## tetragonal Ni$_3$Mn (space group P4/mmm)
PBE results
conventional cell volume: 44.74 Å³
number of formula units Z: 1
volume per atom: 11.18 Å³

## tetragonal PbNa$_2$SeBr$_2$ (space group I4/mmm)
optB86b-vdW results
unit-cell volume (12 atoms): 333.6 Å³
volume per atom: 27.80 Å³